According to PBEsol, Zr<sub>3</sub>Sc<sub>3</sub>Rh<sub>4</sub>In<sub>6</sub> (Amm2) has a volume of the conventional unit cell of 619.8 Å³ and a number of formula units Z of 2.
At the r2SCAN level, BaThSb<sub>2</sub> (I4<sub>1</sub>/amd) shows a unit cell volume (16 atoms) of 601.9 Å³.
At the r2SCAN level, SrHgPb (P63mc) shows a volume of the conventional unit cell (6 atoms) of 183.1 Å³.
According to SevenNet-0 (machine-learned potential), NaAgPtCl6 (P312) has a volume of the conventional unit cell of 228.2 Å³ and a number of formula units Z of 1.
At the MACE-MPA-0 (machine-learned potential) level, Mg<sub>2</sub>SbCl (R3m) shows a unit-cell volume (hexagonal axes) of 319.7 Å³ and a number of formula units Z of 3.
According to r2SCAN, ScRh<sub>5</sub>Zn<sub>4</sub> (P4/mmm) has a unit cell volume of 139.0 Å³, a number of formula units Z of 1 and a volume per atom of 13.90 Å³.
At the r2SCAN+rVV10 level, LiTaOF4 (C2/m) shows a unit cell volume of 178.5 Å³, a number of formula units Z of 2 and a volume per atom of 12.75 Å³.
According to PBEsol, CdHg<sub>2</sub>Se<sub>3</sub> (P3m1) has a volume of the conventional unit cell of 172.2 Å³ and a number of formula units Z of 1.